Calculated properties

Crystal; Symmetry; Functional; Result
HfNi2Si2; I4/mmm; r²SCAN; "plasma energy 5.5 eV; root mean square Fermi speed 0.58 ×10⁶ m/s; states of both spins at Fermi level 0.46 per eV per atom; electron phonon coupling lambda 0.30; transport electron phonon coupling 0.33; phonon energy below which half of the transport coupling lies 16 meV"
CaNiIn4; Cmcm; r²SCAN; "plasma energy 5.1 eV; root mean square Fermi speed 0.82 ×10⁶ m/s; states of both spins at Fermi level 0.33 per eV per atom; electron phonon coupling lambda 0.31; transport electron phonon coupling 0.31; phonon energy below which half of the transport coupling lies 11 meV"
Y4Rh7Sn6; Im-3m; PBEsol + SOC; "plasma energy 2.8 eV; root mean square Fermi speed 0.32 ×10⁶ m/s; coupling weighted logarithmic mean phonon energy 14 meV; coupling weighted root mean square phonon energy 16 meV; lambda times mean square phonon energy 83 meV²; phonon energy below which half of lambda lies 14 meV"
HfNiAu; I4mm; PBEsol + SOC; "plasma energy 4.3 eV; root mean square Fermi speed 0.54 ×10⁶ m/s; states of both spins at Fermi level 0.38 per eV per atom; electron phonon coupling lambda 0.22; transport electron phonon coupling 0.24; phonon energy below which half of the transport coupling lies 15 meV"
CaCu5; P6/mmm; r²SCAN; "plasma energy 6.5 eV; root mean square Fermi speed 0.81 ×10⁶ m/s; states of both spins at Fermi level 0.37 per eV per atom; electron phonon coupling lambda 0.21; transport electron phonon coupling 0.22; phonon energy below which half of the transport coupling lies 14 meV"
Sr3Al2Sn2; Immm; PBEsol + SOC; "plasma energy 2.3 eV; root mean square Fermi speed 0.47 ×10⁶ m/s; coupling weighted logarithmic mean phonon energy 13 meV; coupling weighted root mean square phonon energy 16 meV; lambda times mean square phonon energy 69 meV²; phonon energy below which half of lambda lies 12 meV"
ZrTa2Al4; I4/mmm; r²SCAN; "plasma energy 2.2 eV; root mean square Fermi speed 0.39 ×10⁶ m/s; coupling weighted logarithmic mean phonon energy 18 meV; coupling weighted root mean square phonon energy 22 meV; lambda times mean square phonon energy 85 meV²; phonon energy below which half of lambda lies 16 meV"
Ti5As3; Pnma; PBEsol; "plasma energy 1.6 eV; root mean square Fermi speed 0.15 ×10⁶ m/s; coupling weighted logarithmic mean phonon energy 18 meV; coupling weighted root mean square phonon energy 21 meV; lambda times mean square phonon energy 280 meV²; phonon energy below which half of lambda lies 18 meV"